We ran r2SCAN+U on monoclinic KCrF3 and found that its isochoric heat capacity (50 K) is 32.5 J/(mol K), its isochoric heat capacity (100 K) is 68.5 J/(mol K), its isochoric heat capacity (200 K) is 99.5 J/(mol K), its isochoric heat capacity (298 K) is 111.0 J/(mol K), its isochoric heat capacity (600 K) is 121.0 J/(mol K) and its isochoric heat capacity (1000 K) is 123.5 J/(mol K).
We ran r2SCAN+rVV10 on Cl1 In1 O1 (Pmmn, orthorhombic) and found that its isochoric heat capacity (50 K) is 16.2 J/(mol K), its isochoric heat capacity (100 K) is 34.5 J/(mol K), its isochoric heat capacity (200 K) is 55.2 J/(mol K), its isochoric heat capacity (298 K) is 63.9 J/(mol K), its isochoric heat capacity (600 K) is 71.7 J/(mol K) and its isochoric heat capacity (1000 K) is 73.5 J/(mol K).
We ran DFT-r2SCAN on GaCrSe3 (Pnma) and found that its isochoric heat capacity (50 K) is 35.0 J/(mol K), its isochoric heat capacity (100 K) is 76.5 J/(mol K), its isochoric heat capacity (200 K) is 108.0 J/(mol K), its isochoric heat capacity (298 K) is 116.5 J/(mol K), its isochoric heat capacity (600 K) is 122.5 J/(mol K) and its isochoric heat capacity (1000 K) is 124.0 J/(mol K).
We ran DFT-r2SCAN on σ-Ta2Al and found that its isochoric heat capacity (50 K) is 20.1 J/(mol K), its isochoric heat capacity (100 K) is 43.5 J/(mol K), its isochoric heat capacity (200 K) is 62.7 J/(mol K), its isochoric heat capacity (298 K) is 68.7 J/(mol K), its isochoric heat capacity (600 K) is 73.2 J/(mol K) and its isochoric heat capacity (1000 K) is 74.1 J/(mol K).